Compound & Space group & Case & Functional & Remark & Theoretical band gap [eV] \\
\hline
Ta2CrAl3 & R-3m & - & r2SCAN & - & 0.0 \\
orthorhombic LuScS₂Cl₂ & No. 25 & - & optB88-vdW & - & 2.1 \\
Ca2Mg(CO3)3 & P31c & - & HSE06 & - & 6.7 \\
rhombohedral Fe₇CrMo₁₂O₄₈ & No. 146 & - & r²SCAN+U & - & 2.2 \\
cubic germanium(IV) fluoride & No. 217 & at 3 GPa & HSE06+D3 & - & 7.8 \\
tetragonal ordered Mg₀.₇₅Cd₀.₁₂₅Zn₀.₁₂₅O & No. 123 & - & HSE06 & - & 3.0 \\
tetragonal Rb₃Sn₂I₅Cl₂ & No. 139 & - & r²SCAN+rVV10 & - & 0.8 \\
C24H18CuN2O8 & P-1 & - & r²SCAN+rVV10 & - & 1.2 \\
hexagonal ordered Zr₂In₀.₅Al₀.₅ & No. 187 & - & WC & - & 0.0 \\
PtNiCuAl & Pmmm & - & PBEsol+DMFT & - & 0.0 \\
monoclinic ReSnTeS₂Se & No. 8 & +1.5% biaxial strain in the (010) plane & HISS & - & 0.0 \\
trigonal Pb₂SnS₂Te & No. 164 & at 6 GPa & LDA & doubtful: the k-points may have missed a band edge, or a crossing of bands & 0.4 \\